Simulation summary

At the DFT (PBE) level, SnGeN2 [No. 160] shows a cell volume V (hexagonal axes) of 214.9 Å³ and a number of formula units Z of 3. At the PET-OMAD-S (machine-learned potential) level, WSe3 [No. 130] (remark: doubtful: it relaxed to a cell whose proportions differ from the given one's by over 8%) shows a unit cell volume (Z = 4) of 445.0 Å³. According to DFT (PBEsol), Sr2NF [No. 227] has a unit cell volume of 1180 Å³, a number of formula units Z of 16 and a volume per atom of 18.43 Å³. At the HSE06 hybrid DFT level, PaSc7Bi7AcSr16O48 [No. 1] shows a unit cell volume of 1126 Å³ and a number of atoms in the cell of 80. According to DFT-LDA, ZnCu2LiSc4 [No. 166] has a cell volume (hexagonal axes) of 397.6 Å³, a number of atoms in the cell of 24 and a volume per atom of 16.57 Å³. At the DFT (PBE) level, RhMn [No. 221] shows a cell volume of 28.12 Å³ and a number of formula units Z of 1. At the DFT (PBEsol) level, La2AsTe [No. 123] shows a unit-cell volume of 122.2 Å³ and a number of atoms in the cell of 4. At the PET-OMAD-S (machine-learned potential) level, Au3In2Sb [C2/m] shows a unit-cell volume (12 atoms) of 251.3 Å³. At the PET-MAD-S 1.6 (machine-learned potential) level, RuWNbC3 [No. 38] shows a unit cell volume (12 atoms) of 126.7 Å³. At the HSE06 hybrid DFT level, Zr4CaSr3O12 [No. 111] shows a cell volume V of 273.7 Å³ and a number of atoms in the cell of 20. According to PET-MAD-S 1.6 (machine-learned potential), Ag3RhSc2Mg2 [No. 139] has a unit cell volume of 578.7 Å³, a number of formula units Z of 4 and a volume per atom of 18.09 Å³. According to PET-MAD-S 1.6 (machine-learned potential), GeSi7C2 [P1] has a unit-cell volume of 160.4 Å³ and a number of formula units Z of 1. At the r2SCAN meta-GGA level, ReCsF6 [No. 148] shows a cell volume (hexagonal axes, 24 atoms) of 430.8 Å³. According to HSE06 hybrid DFT, Zn3Be2S5 [C2] has a conventional cell volume of 349.4 Å³ and a number of atoms in the cell of 20. According to r2SCAN meta-GGA, Sr2Pt3ZnGe4 [P-4m2] has a unit cell volume (Z = 1) of 197.5 Å³. At the r2SCAN+rVV10 level, VCs3O4 [No. 217] shows a unit cell volume of 374.9 Å³ and a number of atoms in the cell of 16.